With anisotropic Eliashberg theory in r2SCAN, we obtain for ThCu₄Au (F4̄3m) an anisotropic Eliashberg Tc (r2SCAN) of 0.0 K. Calculations on La₂Rh₃Bi₂ (I2₁3) with r²SCAN yield a density of states at the Fermi level with spin-orbit coupling of 0.45 per eV per atom. Calculations on Ag₅Cu₃HP₄O₁₆ (C2/c) with r²SCAN yield a magnetic moment per atom of 0.03 μB per atom. With r²SCAN, we obtain for BiMg2ScO6 (R3) a calculated electronic band gap of 2.33 eV. With r2SCAN with HSE06 band edges, we obtain for Si at the P position in 2-manganese tetraphosphide (Wyckoff site 2i, x = 0.4, y = 0.3, z = 0.96) a (−1/0) charge transition level above the VBM of 0.03 eV and a (−1/0) charge transition level below the CBM of 1.50 eV. Calculations on a (110) film of BaPdS₂ (approximately 11 Å thick) with HSEsol yield a calculated direct band gap of 1.486 eV. Calculations on SnWSe₅ (P1) with r2SCAN+rVV10 yield a volume per atom of 28.0 A^3/atom. Calculations on BaNi₂SnSb (P4/nmm) with r²SCAN yield an Im ε_inter at ħω = 0.5 eV of 45, an Im ε_inter at ħω = 0.75 eV of 33, an Im ε_inter at ħω = 1 eV of 24, an Im ε_inter at ħω = 1.25 eV of 16, an Im ε_inter at ħω = 1.5 eV of 13 and an Im ε_inter at ħω = 2 eV of 8.3.